DFT results

| formula | space group | theory | calculated lowest direct G₀W₀ quasiparticle gap including SOC [eV] | calculated difference between the direct and fundamental band gaps (G0W0+SOC) [eV] |
|---|---|---|---|---|
| zirconium tungsten molybdate | P2₁, monoclinic | G0W0 from r2SCAN (with r2SCAN's spin-orbit coupling added) | 3.18 | 0.00 |
| Sr₅Sb₂O₂ | Ima2, orthorhombic | G0W0 from r2SCAN (with r2SCAN's spin-orbit coupling added) | 2.43 | 0.07 |